Calculated properties

Compound & Symmetry & Case & Method & Remark & Result & lab value \\
\hline
cubic Ni$_2$CuBe & Fm$\bar{3}$m & - & r2SCAN meta-GGA & - & volume 10 Å³/atom & - \\
orthorhombic BaPa$_2$TiN$_5$ & Immm & - & HSE06 hybrid DFT & - & volume 14 Å³/atom & - \\
chalcopyrite CdGeAs$_2$ & I$\bar{4}$2d & - & DFT (PBEsol) & - & shear modulus (Hill average) 28.72 GPa; Young's modulus (Hill average) 74.45 GPa; elastic constant C11 89.12 GPa; elastic constant C12 47.59 GPa; elastic constant C13 48.65 GPa; elastic constant C33 79.99 GPa & shear modulus = 28 GPa, Young's modulus = 74 GPa, C11 = 94.5 GPa (chalcopyrite, single crystal, 290 K, ultrasonic wave velocity), C12 = 60.5 GPa (single crystal), C13 = 59.7 GPa (tetragonal, single crystal, 298 K), C33 = 83.4 GPa (tetragonal, single crystal, 298 K) \\
K3AuO & Pm-3m & -0.5% biaxial strain in the (001) plane & r2SCAN meta-GGA & doubtful & hole mass (harmonic mean over directions) 2.041 m_e & - \\
tetragonal Rb$_2$MgMnF$_6$ & P4/mmm & - & r2SCAN+U & - & largest atomic moment 4.22 μB; magnetisation 0.00 T; lead of parallel spins over the best other order -10.9 meV per magnetic atom & - \\
rhombohedral Li$_2$BiSe$_2$Br & R3m & - & PBEsol, at 300 K with vibrations & - & volume at 300 K with vibrations by PBEsol 25.24 Å³ per atom & - \\
AlVO4 & P3121 & - & r2SCAN meta-GGA & - & magnetic moment 0.0 μB/atom & - \\
Föppl-structure LiO & - & biaxial ε$_∥$ = -1.5%, (11$\bar{2}$0) plane & DFT (PBEsol) & - & energy relative to the unstrained cell 2.584 meV/atom; mean in-plane stress, positive in tension -2.858 GPa & - \\
LiBF4 & P3121 & - & r2SCAN meta-GGA & - & density 2.13 g/cm³; energy above competing phases -75 meV/atom; cohesive energy 5.05 eV/atom & density = 1.967 g/cm³ \\
tetragonal HfNi$_2$B$_2$C & I4/mmm & - & r2SCAN meta-GGA & - & density 9.17 g/cm³; energy above competing phases 156 meV/atom; cohesive energy 6.38 eV/atom; states at Fermi level 0.66 per eV per atom & - \\
cubic Fe$_3$Co$_4$Ga & Im$\bar{3}$m & - & DFT (PBE) & - & largest atomic moment 2.82 μB; magnetisation 1.79 T; size of the spin polarisation at Fermi level 22 %; lead of parallel spins over the best other order 136 meV per magnetic atom & - \\
orthorhombic GaOI & Pca2$_1$ & - & r2SCAN+D4 & - & formation energy -1.4 eV/atom & - \\
sulvanite Cu3VS4 & P-43m & - & r2SCAN meta-GGA & - & electronic permittivity by r2SCAN 7.00 & - \\
ScAgSe2 & P-3m1 & +0.75% biaxial strain in the (0001) plane & PET-OMAD-S (machine-learned potential) & - & volume 21 Å³/atom & - \\
rhombohedral Nb$_2$CuZn$_3$ & R$\bar{3}$m & - & r2SCAN meta-GGA & - & logarithmic mean energy of the phonons that couple in r2SCAN 17.7 meV; London penetration depth without defects in r2SCAN 65 nm; coherence length without defects in r2SCAN 2861 nm; product of λ and the phonons' mean square energy in r2SCAN 130 meV² & - \\
tetragonal LiCoSi & P4/nmm & - & r2SCAN meta-GGA & - & formation energy -0.3 eV/atom & - \\
NiPtIn2Sn2 & P-4m2 & - & r2SCAN, from the optical spectrum & - & plasma energy of the free electrons 6.23 eV & - \\
monoclinic Hg$_2$OI & P2/m & - & r2SCAN+D4 & - & density 8.50 g/cm³; energy above competing phases 10 meV/atom & - \\
CsRaI3 & Cmcm & - & HSE06 hybrid DFT & - & calculated least direct gap 4.78 eV & - \\
monoclinic NaPdO$_2$ & C2/m & double counting: following, kelvin: 600 & PBEsol+DMFT at 600 K & - & magnetic ions' share of the states at the poorer edge of the gap by DMFT, taken as 0 if there is no gap or a wide band sets it 52 % & - \\
BN & P63/mmc & -0.5% biaxial strain in the (0001) plane & DFT-LDA & - & calculated band gap 3.4 eV & unstrained BN (hexagonal (h-BN), P63/mmc): band gap = 5.8 eV (reflection) \\
trigonal ordered Mg$_{0.5}$Cd$_{0.5}$Te & P3m1 & - & DFT (PBEsol) & without LO-TO splitting & highest zone-center phonon 245 cm-1 & - \\
monoclinic Mg$_3$SbAs & C2/m & - & DFT (PBEsol) & - & hole mass (harmonic mean over directions) 0.158 m_e; shear modulus (Hill average) 20.87 GPa; Young's modulus (Hill average) 54.84 GPa; highest zone-centre vibration of the computed cell 312.5 cm⁻¹; Poisson's ratio (Hill average) 0.314; longitudinal speed of sound in a polycrystal 4.496 km/s & - \\
MgO & - & biaxial ε$_∥$ = +2.4%, (001) plane & HSE06@PBE & - & calculated band gap 6.1 eV & unstrained MgO (Fm-3m): band gap = 7.8 eV (direct) \\